First-principles data

NbNiAg in P63/mmc; r2SCAN-L; volume 15 Å³ per atom
Al2SeO6 in Pnnm, at 300 K; DFT (r2SCAN); ω at 50% κ_ph accumulation 109 cm-1; ω at 90% κ_ph accumulation 256 cm-1
inverse trirutile Cr2TeO6; r2SCAN+U; band gap pressure coefficient 15.9 meV/GPa; calculated volume deformation potential of the band gap a_V -3.51 eV; calculated slope of the minimum direct gap vs. ln(V/V_0) -3.51 eV; logarithmic volume derivative of the magnetic moment 0.21; bulk modulus under hydrostatic loading 220 GPa
Ba2ScO3F in I4mm; DFT (r2SCAN); Frohlich constant for electrons 2.61; binding energy of the electron polaron 148 meV; electron-polaron mass m_pol 0.96 m₀; Fröhlich α (holes) 5.89; averaged LO-phonon energy E_LO 55 meV
CdWSbO6 in P42nm; r2SCAN+U; magnetic moment per atom 0.0 Bohr magnetons per atom
VCr3Mn4 in Pmmm; DFT (r2SCAN); mean Bader charge on vanadium atoms 0.55 e; mean Bader charge on chromium atoms 0.14 e; mean Bader charge on manganese atoms -0.24 e
BaMgH3F in Cmcm; DFT (r2SCAN); 5p orbital population per Ba atom (occupied states) 6.0; band center ε_5p − E_VBM of occupied Ba states -12.46 eV; 1s orbital population per H atom (occupied states) 1.6; band center ε_1s − E_VBM of occupied H states -2.38 eV; 2p orbital population per F atom (occupied states) 5.8; band center ε_2p − E_VBM of occupied F states -5.65 eV
AgBi2PuO8 in C2/m; DFT (r2SCAN); Ag-4d N(E_F) per eV per Ag atom 0.11; Bi-6s N(E_F) per eV per Bi atom 0.050; Bi-6p N(E_F) per eV per Bi atom 0.018; Pu-6d N(E_F) per eV per Pu atom 0.007; Pu-5f N(E_F) per eV per Pu atom 0.056; O-2p N(E_F) per eV per O atom 0.057
Ag12Zn3In in P4/mmm; DFT (r2SCAN); shear modulus 28.3 GPa; E-modulus 77.7 GPa; Poisson's ratio (μ) 0.37; crystal density 9.83 g/cm3; bulk modulus under hydrostatic loading 101 GPa; elastic anisotropy (universal index) 1.9
Mg2GaAl3O8 in R3m; hybrid DFT (HSE06); calculated minimum direct band gap 5.484 eV; hole effective mass (harmonic mean over directions) 1.793 m₀
PbPaUS6 in P-31c; r2SCAN+rVV10; m*_DOS (electrons) 22 m₀; effective conduction band density of states (300 K) 2.7e+21 cm⁻³; energy separation to the next conduction band of the same spin 0.00 eV; effective mass (holes) 0.44 m₀; m_h* (DOS) 0.42 m₀; effective density of states for holes at T = 300 K 6.8e+18 cm⁻³
C2/m CuAl(001) on Fm-3m TiC(100); r2SCAN+rVV10; W_sep 2.41 J/m^2; minimum distance across the interface d_min 1.91 Å; interfacial contact potential -0.13 eV
SnGe2Si in I-42d, holes; r2SCAN with spin–orbit coupling (remark: The undoped crystal's own electrons and holes change the coefficient by 10 μV/K or more up to 10¹⁸ per cm³ at 600 K and up to 10¹⁹ at 900 K, and the second set's often at heavier doping and lower temperature too. Those values, of which some even have their sign reversed, hang on the gap, and on giving electrons and holes the same relaxation time. r2SCAN usually makes a gap too narrow. HSE06 gives these bands a gap of 0.92 eV); thermopower S with 1e+18 carriers/cm³ at 900 K -28 μV/K; thermopower S with 1e+19 carriers/cm³ at 900 K 337 μV/K; thermopower S with 1e+20 carriers/cm³ at 900 K 213 μV/K; thermopower S with 1e+21 carriers/cm³ at 900 K 87 μV/K
SrVSbO6 in P-31c; DFT (r2SCAN); electric field gradient V_zz at O 5.13 ×10²¹ V/m²; O-site field-gradient asymmetry parameter 0.45; unsigned quadrupole coupling constant (QCC) of O 3.18 MHz; highest zero-field quadrupole resonance frequency of the O nuclei 0.919 MHz
IrPt2Al2 in I4/mmm; DFT (r2SCAN) (remark: with spin-orbit coupling); energy relative to competing phases 35 meV/atom
EuH2P2O7 in C2/c; DFT (r2SCAN); separation of the two highest valence bands in the VBM spin channel 0.00 eV
InGa5P5As in Cm; DFT (r2SCAN); lattice parameter along the a axis 13.21 Å; b-axis lattice constant 3.916 Å; c-axis length 11.18 Å
rock-salt CaTe in Fm-3m, at 600 K; r2SCAN+rVV10; median heat-carrier MFP 22 nm; median group velocity v_g of the heat carriers 2.1 km/s; median τ of heat-carrying phonons 11 ps
Ag8AlSn2 in P-1; DFT (r2SCAN); C45 8.4 GPa; C46 5.3 GPa; C56 3.8 GPa
Au3O2(CO3)2 in P21/c; r2SCAN shifted to the HSE06 gap; direct-transition absorption onset at α = 10 × 10⁴ cm⁻¹ 1.24 eV; ideal solar cell efficiency for a 0.5 μm thick absorber with direct absorption only 27.5 %
KSn2P2 in R-3m; r2SCAN+rVV10; Sn-5s N(E_F) per eV per Sn atom 0.15; Sn-5p N(E_F) per eV per Sn atom 0.15; P-3p N(E_F) per eV per P atom 0.38
BaMgZn2F8 in P-1; r2SCAN with spin–orbit coupling; hole-band spin splitting 0.00 meV; k-linear spin-splitting coefficient of the valence band 0.00 eV Å; spin-orbit-induced spin splitting in the conduction band 0.00 meV; linear spin-splitting coefficient of the conduction band 0.00 eV Å
V2CrCo3Ga2 in Pn-3m; DFT (r2SCAN); spectral reflectance R(λ) at 450 nm 65 %; spectral reflectance R(λ) at 550 nm 63 %; spectral reflectance R(λ) at 633 nm 56 %; spectral reflectance R(λ) at 650 nm 54 %
CuV2(PO4)3 in C2; hybrid DFT (HSE06); max. abs. magnetic moment per V atom (within atomic spheres) 1.39 μB; max. abs. magnetic moment per Cu atom (within atomic spheres) 0.71 μB